Simulation summary

triclinic RbGe₂VCl₈ (#2); r²SCAN+U+rVV10; magnetization M: 0.17 μ_B/atom
GdO2 (C2/m), (010) surface, 7.8 Å film; HISS; magnetization M: 2.33 μ_B/atom
cubic Y₅Bi₃O₁₂ (#229); r²SCAN; magnetization M: 0.00 μ_B/atom
tetragonal LaCoNb₂O₇Br (#123), -1.5% biaxial strain in the (001) plane; r²SCAN; magnetization M: 0.25 μ_B/atom
ScCoPdAl (F-43m), (110) surface, 6.5 Å film; r²SCAN; magnetization M: 0.25 μ_B/atom
orthorhombic Ca₈InGa₂ (#71); r²SCAN; magnetization M: 0.05 μ_B/atom
monoclinic Mg₄W₃TeO₁₆ (#3); HSE06; magnetization M: 0.00 μ_B/atom
A15 Ta₃Ge; r²SCAN; magnetization M: 0.00 μ_B/atom